Computed values

Compound; Symmetry; Functional; Result
YCdIn; P63mc; r2SCAN meta-GGA; "E above hull 0.0 meV/atom; cohesive energy 3.09 eV per atom; N(EF) 0.15 per eV per atom; γ_bare 1.08 mJ/(mol K²); calculated density 6.99 g/cc"
intermetallic Ca6Co2Sn7; C2/m; r2SCAN meta-GGA; "E above hull 61 meV/atom; cohesive energy 3.53 eV per atom; N(EF) 0.26 per eV per atom; γ_bare 9.0 mJ/(mol K²); calculated density 4.95 g/cc; formation energy per atom including spin-orbit coupling -0.549 eV per atom"
intermetallic Co7CuAg2; Amm2; PBEsol+DMFT; electronic specific heat coefficient 199.3 mJ/(mol K²)
hafnium tantalum boride (HfTaB4); P6/mmm; PET-OMAD-S (machine-learned potential); "lowest optical-branch frequency at the BZ center (negative for an imaginary mode) 136.1 cm⁻¹; coefficient of linear expansion at 300 K averaged over the three principal axes 8.078 ppm/°C; mean Gruneisen parameter ⟨γ⟩ (300 K) 1.982; Cp(300 K) 101.46 J/(mol K); third-law entropy at 298.15 K 93.60 J/(mol K)"
manganese iron boride (MnFeB3); Cmcm; r2SCAN meta-GGA; "phonon contribution to the entropy (T = 50 K) 1.5 J/(mol K); phonon contribution to the entropy (T = 100 K) 11.0 J/(mol K); phonon contribution to the entropy (T = 200 K) 40.0 J/(mol K); phonon contribution to the entropy (T = 298 K) 69.0 J/(mol K); phonon contribution to the entropy (T = 600 K) 138.0 J/(mol K); phonon contribution to the entropy (T = 1000 K) 197.0 J/(mol K)"
SrAu2O4; I41/a; r2SCAN meta-GGA; "heat capacity at constant volume (50 K) 31.5 J/(mol K); heat capacity at constant volume (100 K) 67.2 J/(mol K); heat capacity at constant volume (200 K) 112.7 J/(mol K); heat capacity at constant volume (298 K) 137.9 J/(mol K); heat capacity at constant volume (600 K) 163.1 J/(mol K); heat capacity at constant volume (1000 K) 170.1 J/(mol K)"
La3Au4Ge4; Immm; r2SCAN meta-GGA; "E above hull 41 meV/atom; cohesive energy 4.52 eV per atom; N(EF) 0.27 per eV per atom; γ_bare 7.0 mJ/(mol K²); calculated density 10.2 g/cc; formation energy per atom including spin-orbit coupling -0.799 eV per atom"
Sn6PSe3S2; C2/m; r²SCAN+rVV10; "E above hull 73 meV/atom; cohesive energy 3.57 eV per atom; N(EF) 0.27 per eV per atom; γ_bare 7.8 mJ/(mol K²); calculated density 5.83 g/cc; formation energy per atom including spin-orbit coupling -0.341 eV per atom"
Zr3Ti2Ag; P4/mmm; PBEsol+DMFT; electronic specific heat coefficient 20.070 mJ/(mol K²)
Mg3NF3; Pm-3m; r2SCAN meta-GGA; "phonon contribution to the entropy (T = 50 K) 2.8 J/(mol K); phonon contribution to the entropy (T = 100 K) 21.0 J/(mol K); phonon contribution to the entropy (T = 200 K) 75.6 J/(mol K); phonon contribution to the entropy (T = 298 K) 126.0 J/(mol K); phonon contribution to the entropy (T = 600 K) 233.1 J/(mol K); phonon contribution to the entropy (T = 1000 K) 319.2 J/(mol K)"
mercury titanium selenide (HgTi2Se4); C2/m; r²SCAN+rVV10; "E above hull 76 meV/atom; cohesive energy 4.10 eV per atom; N(EF) 0.17 per eV per atom; γ_bare 2.87 mJ/(mol K²); calculated density 5.33 g/cc; formation energy per atom including spin-orbit coupling -1.030 eV per atom"
SrLaAu2; Amm2; r2SCAN meta-GGA; "E above hull 23 meV/atom; cohesive energy 3.98 eV per atom; N(EF) 0.66 per eV per atom; γ_bare 6.24 mJ/(mol K²); calculated density 9.09 g/cc; formation energy per atom including spin-orbit coupling -0.854 eV per atom"